Simulation summary

At the r2SCAN level, monoclinic Pd4Pt3Sn in C2/m shows a nearest-neighbour Pd–Pt distance of 2.77 angstrom and a nearest-neighbour Pd–Sn distance of 2.79 angstrom.

According to HSE03, TiNb4C4 in I4/m (+2% uniaxial strain along [110], other dimensions held) has a density of electronic states g(E) within roughly 0.2 eV on either side of the Fermi level of 0.400 states/eV per atom.

At the SevenNet-0 (machine-learned potential) level, orthorhombic NbMo2CN2 in Amm2 shows a frequency of the lowest Γ-point optical mode (negative values denote imaginary frequencies) of 88.19 cm-1.

At the HSE06 level, a slab model of the (11-20) surface of YbZnSn (thickness ≈ 9 Å, In substituted for the outermost Sn) shows a WF of 3.93 eV.